PBE+D3(BJ) run on monoclinic Ga3In3Se4Te2 (Cm), 2D sheet, 1L finished: cleaving energy = 0.3 J/m2
PET-MAD-S 1.6+D3(BJ) (machine-learned potential) run on monoclinic ordered Mo0.5W0.5S2 (C2/m), 2D sheet, N = 2 layers finished: cleaving energy = 0.5 J/m2
PET-OMAD-S+D3(BJ) (machine-learned potential) run on trigonal ordered Hf0.25Zr0.75Se2 (P-3m1), 2D sheet, N = 2 layers finished: cleaving energy = 0.8 J/m2
PBEsol+D3 run on Al2SeS (P-3m1), sheet, 1 layer finished: cleaving energy = 0.3 J/m2
LDA run on monoclinic PtSSe (P21/m), 2D sheet, 1L finished: cleaving energy = 0.5 J/m2
PET-OMAD-S+D3(BJ) (machine-learned potential) run on rhombohedral ordered In0.5Ga0.5S (R3m), 2D sheet, N = 2 layers finished: cleaving energy = 0.5 J/m2
vdW-DF2 run on 3R-MoS2 (R3m), sheet, 4 layers finished: cleaving energy = 0.3 J/m2
PBE+D3(BJ) run on monoclinic ordered Sn0.5Ge0.5Bi2Te4 (Cm), 2D sheet, N = 2 layers finished: cleaving energy = 0.5 J/m2